Simulation summary

formula & space group & theory & result \\
\hline
V5S6 & P-31c & DFT-r2SCAN & unit cell volume 314.7 Å³; number of atoms in the cell 22 \\
In2Al3As3Sb2 & I-4m2 & DFT-r2SCAN & cell volume V 553.7 Å³; number of atoms in the cell 20; volume per atom 27.69 Å³ \\
Hf2Cu2GeSiBiSb & I2_12_12_1 & DFT-r2SCAN & conventional cell volume 603.0 Å³; number of formula units Z 4 \\
Hg3PbS2Se2 & Cmm2 & DFT-PBEsol & cell volume 454.7 Å³; number of formula units Z 2; volume per atom 28.42 Å³ \\
CaGaAlSe4 & I-4 & r2SCAN+rVV10 & volume of the conventional unit cell 360.2 Å³; number of atoms in the cell 14 \\
beta-molybdenum monoboride & Cmcm & rSCAN & cell volume V 82.53 Å³; number of formula units Z 4; volume per atom 10.32 Å³ \\
titanium(IV) sulfide (TiS2) & P-3m1 & PBE+D3(BJ) & unit cell volume (Z = 1) 53.78 Å³ \\
Ti6Pt2B & P-62m & DFT-PBE & unit cell volume 139.5 Å³; number of atoms in the cell 9 \\
bismuth sulfide chloride (BiSCl) & Pmmn & r2SCAN+rVV10 & cell volume 166.0 Å³; number of atoms in the cell 6 \\
Na2GeTeO6 & R-3 & DFT-HSE06 & unit-cell volume (hexagonal axes, 30 atoms) 311.3 Å³ \\
A-type lanthanum(III) oxide & - & DFT-PBEsol & unit cell volume (Z = 1) 79.70 Å³ \\
In2Ga2PSb3 & P3m1 & DFT-HSE06 & unit cell volume 237.7 Å³; number of formula units Z 1 \\
Mn4GeAs3 & Pm-3m & DFT-r2SCAN & cell volume (8 atoms) 140.5 Å³; volume per atom 17.56 Å³ \\
Mg2Cd2Se3Te & Cm & revPBE & cell volume 503.1 Å³; number of formula units Z 2 \\
Y2FeGa6 & Fm-3m & DFT-r2SCAN & cell volume 650.2 Å³; number of atoms in the cell 36 \\
gamma-sodium metaaluminate & - & DFT-r2SCAN & conventional cell volume (16 atoms) 198.7 Å³ \\
Ag7In3 & C2/m & DFT-PBEsol & cell volume V (Z = 2) 360.8 Å³ \\
Ta5CoSi2 & P-4m2 & DFT-HSE06 & unit cell volume 124.9 Å³; number of atoms in the cell 8 \\
yttrium platinum antimonide (YPtSb) & F-43m & r2SCANh & unit cell volume 283.6 Å³; number of atoms in the cell 12 \\
MgCd2ZnTe4 & R3m & DFT-r2SCAN & volume of the unit cell (hexagonal axes) 796.6 Å³; number of atoms in the cell 24 \\
tungsten sulfide tetrabromide (WSBr4) & P-1 & DFT-PBE & cell volume 511.8 Å³; number of atoms in the cell 12; volume per atom 42.65 Å³ \\
Na3BaNbO5 & C2/m & r2SCAN+rVV10 & unit-cell volume 590.0 Å³; number of formula units Z 4 \\
Ti3Pd4 & I4/mmm & HSE12s & volume of the unit cell (Z = 2) 215.7 Å³ \\
Y2Au2Te & Amm2 & DFT-r2SCAN & cell volume V 267.3 Å³; number of atoms in the cell 10 \\
SrNi2(PO4)2 & P-1 & r2SCAN+U & cell volume V (Z = 2) 300.3 Å³ \\
Mg3Ag2P2Se & P4/mmm & DFT-r2SCAN & volume of the conventional unit cell (8 atoms) 148.4 Å³ \\
NaCu3S3 & P-6m2 & DFT-PBEsol & cell volume (14 atoms) 232.1 Å³ \\
Lu2AgAuO4 & P2/m & DFT-r2SCAN & unit-cell volume (Z = 1) 124.8 Å³ \\
Sc4PtCo2Ga & R-3m & DFT-PBEsol & unit-cell volume (hexagonal axes) 390.8 Å³; number of atoms in the cell 24 \\
scheelite-type zirconium orthogermanate & - & DFT-HSE06 & volume of the conventional unit cell (24 atoms) 249.5 Å³ \\
Cd2OTe & I-42d & DFT-r2SCAN & unit cell volume (16 atoms) 380.6 Å³ \\
Cs5Ir14O28 & P-6 & DFT-r2SCAN & volume of the conventional unit cell (Z = 1) 830.0 Å³ \\